| compound | functional | remark | ε(0) |
|---|---|---|---|
| amorphous La31Al30Zr30Nb9 oxide | r2SCAN meta-GGA | a learned potential made the glass | 18.987 |